DFT results

vanadium tungsten carbide (V2WC3) (P6_3/mmc)
functional: r²SCAN
conventional cell volume (Z = 2): 114.2 Å³

Hf2ZrC2N (Cm)
functional: SevenNet-l3i5 (machine-learned potential)
conventional cell volume (Z = 4): 300.5 Å³

Mo3Ga3Ge2As (C2)
functional: r2SCAN+rVV10
conventional cell volume (Z = 2): 268.2 Å³
volume per atom: 14.90 Å³

ε-Au3In
functional: r²SCAN
conventional cell volume: 147.2 Å³
number of atoms in the cell: 8
volume per atom: 18.41 Å³

HgGaAlS3Se (P1)
functional: PET-OMat-S (machine-learned potential)
conventional cell volume: 170.9 Å³
number of formula units Z: 1
volume per atom: 24.41 Å³

ordered AlP0.6Sb0.4 (R3m)
functional: mBEEF
conventional cell volume (hexagonal axes): 712.1 Å³
number of atoms in the cell: 30

Sr2HfSnO6 (C2/m)
functional: optB88-vdW
conventional cell volume: 277.5 Å³
number of formula units Z: 2

Mo-Ni compound MoNi (R-3m)
functional: PBEsol
conventional cell volume (hexagonal axes): 78.18 Å³
number of formula units Z: 3
volume per atom: 13.03 Å³

cobalt tungsten silicide (Co2WSi2) (Fmmm)
functional: SevenNet-l3i5 (machine-learned potential)
conventional cell volume (20 atoms): 247.2 Å³
volume per atom: 12.36 Å³

ScCo4Al8 (I4/mmm)
functional: PET-OMat-S (machine-learned potential)
conventional cell volume (26 atoms): 361.5 Å³

La-Ag-Zn compound LaAg2Zn (R-3m)
functional: r2SCAN+D4
conventional cell volume (hexagonal axes): 267.9 Å³
number of formula units Z: 3

In2Ga2N3As (Pm)
functional: PBEsol
conventional cell volume: 142.7 Å³
number of atoms in the cell: 8
volume per atom: 17.84 Å³